According to r²SCAN, O₁₁Sr₂V₂Zr₂ [No. 155] has a unit cell volume (hexagonal axes, 51 atoms) of 803.2 Å³ and a volume per atom of 15.75 Å³.
At the GGA-PBEsol level, CNi₈ [No. 12] shows a cell volume (72 atoms) of 725.0 Å³.